Calculated properties

54Al₂O₃–46B₂O₃ glass (mol%); r2SCAN+rVV10 (remark: a learned potential made the glass); harmonic heat capacity at 100 K: 0.266 J/g·K; harmonic heat capacity at 150 K: 0.436 J/g·K; harmonic heat capacity at 200 K: 0.588 J/g·K; harmonic heat capacity at 250 K: 0.718 J/g·K; harmonic heat capacity at 300 K: 0.827 J/g·K; harmonic heat capacity at 400 K: 0.990 J/g·K
Co₈₈P₁₂ glass; r²SCAN (remark: a learned potential made the glass; some cells are partly ordered); harmonic heat capacity at 100 K: 0.239 J/g·K; harmonic heat capacity at 150 K: 0.324 J/g·K; harmonic heat capacity at 200 K: 0.369 J/g·K; harmonic heat capacity at 250 K: 0.395 J/g·K; harmonic heat capacity at 300 K: 0.410 J/g·K; harmonic heat capacity at 400 K: 0.426 J/g·K
amorphous Al45Y24Si19Hf12 oxynitride with 19% N; r2SCAN+rVV10 (remark: a learned potential made the glass); harmonic heat capacity at 500 K: 0.630 J/g·K; harmonic heat capacity at 600 K: 0.661 J/g·K
Ge₂₀As₃₀Se₅₀ glass; r2SCAN+rVV10 (remark: a learned potential made the glass); harmonic heat capacity at 100 K: 0.219 J/g·K; harmonic heat capacity at 150 K: 0.266 J/g·K; harmonic heat capacity at 200 K: 0.289 J/g·K; harmonic heat capacity at 250 K: 0.301 J/g·K; harmonic heat capacity at 300 K: 0.308 J/g·K; harmonic heat capacity at 400 K: 0.316 J/g·K
79.6SiO₂–15.7ZrO₂–4.7Al₂O₃ glass (mol%); r2SCAN+rVV10 (remark: a learned potential made the glass; the cells have voids); harmonic heat capacity at 500 K: 0.858 J/g·K; harmonic heat capacity at 600 K: 0.911 J/g·K
W₅₅Ir₄₀Au₅ glass; r²SCAN (remark: a learned potential made the glass); harmonic heat capacity at 500 K: 0.131 J/g·K; harmonic heat capacity at 600 K: 0.132 J/g·K
69.5ZrO₂–15.8SiO₂–5.3Al₂O₃–9.5TiO₂ glass (mol%); r2SCAN+rVV10 (remark: a learned potential made the glass); harmonic heat capacity at 500 K: 0.623 J/g·K; harmonic heat capacity at 600 K: 0.648 J/g·K
Si₀.₄₁Ca₀.₂₅B₀.₁₉Al₀.₁₅O₁.₃₅₄N₀.₁₅ glass; r2SCAN+rVV10 (remark: a learned potential made the glass); harmonic heat capacity at 500 K: 0.971 J/g·K; harmonic heat capacity at 600 K: 1.03 J/g·K
50SiO₂–33BaO–17TiO₂ glass (mol%); r2SCAN+rVV10 (remark: a learned potential made the glass); harmonic heat capacity at 100 K: 0.220 J/g·K; harmonic heat capacity at 150 K: 0.311 J/g·K; harmonic heat capacity at 200 K: 0.382 J/g·K; harmonic heat capacity at 250 K: 0.439 J/g·K; harmonic heat capacity at 300 K: 0.485 J/g·K; harmonic heat capacity at 400 K: 0.551 J/g·K
Si₀.₄₃Y₀.₂₆Al₀.₂₄B₀.₀₇O₁.₂₄₇N₀.₃₁₂ glass; r2SCAN+rVV10 (remark: a learned potential made the glass); harmonic heat capacity at 100 K: 0.219 J/g·K; harmonic heat capacity at 150 K: 0.347 J/g·K; harmonic heat capacity at 200 K: 0.454 J/g·K; harmonic heat capacity at 250 K: 0.541 J/g·K; harmonic heat capacity at 300 K: 0.612 J/g·K; harmonic heat capacity at 400 K: 0.715 J/g·K
Ta₅₀Cu₅₀ glass; r²SCAN (remark: a learned potential made the glass; some cells are partly ordered); harmonic heat capacity at 100 K: 0.142 J/g·K; harmonic heat capacity at 150 K: 0.171 J/g·K; harmonic heat capacity at 200 K: 0.184 J/g·K; harmonic heat capacity at 250 K: 0.191 J/g·K; harmonic heat capacity at 300 K: 0.195 J/g·K; harmonic heat capacity at 400 K: 0.199 J/g·K
As₅₀Se₃₄Te₁₆ glass; r2SCAN+rVV10 (remark: a learned potential made the glass); harmonic heat capacity at 100 K: 0.211 J/g·K; harmonic heat capacity at 150 K: 0.248 J/g·K; harmonic heat capacity at 200 K: 0.266 J/g·K; harmonic heat capacity at 250 K: 0.276 J/g·K; harmonic heat capacity at 300 K: 0.281 J/g·K; harmonic heat capacity at 400 K: 0.287 J/g·K
amorphous Si37Te63; r2SCAN+rVV10 (remark: a learned potential made the glass); harmonic heat capacity at 100 K: 0.175 J/g·K; harmonic heat capacity at 150 K: 0.209 J/g·K; harmonic heat capacity at 200 K: 0.231 J/g·K; harmonic heat capacity at 250 K: 0.244 J/g·K; harmonic heat capacity at 300 K: 0.252 J/g·K; harmonic heat capacity at 400 K: 0.261 J/g·K
Fe₇₂B₂₀Ta₈ glass; r²SCAN (remark: a learned potential made the glass); harmonic heat capacity at 500 K: 0.414 J/g·K; harmonic heat capacity at 600 K: 0.421 J/g·K
71.8SiO₂–19.2Al₂O₃–9B₂O₃ glass (mol%); r2SCAN+rVV10 (remark: a learned potential made the glass); harmonic heat capacity at 100 K: 0.273 J/g·K; harmonic heat capacity at 150 K: 0.429 J/g·K; harmonic heat capacity at 200 K: 0.562 J/g·K; harmonic heat capacity at 250 K: 0.674 J/g·K; harmonic heat capacity at 300 K: 0.768 J/g·K; harmonic heat capacity at 400 K: 0.910 J/g·K
41.8In₂O₃–58.2ZnO glass (mol%); r2SCAN+rVV10 (remark: a learned potential made the glass); harmonic heat capacity at 100 K: 0.188 J/g·K; harmonic heat capacity at 150 K: 0.268 J/g·K; harmonic heat capacity at 200 K: 0.327 J/g·K; harmonic heat capacity at 250 K: 0.370 J/g·K; harmonic heat capacity at 300 K: 0.399 J/g·K; harmonic heat capacity at 400 K: 0.436 J/g·K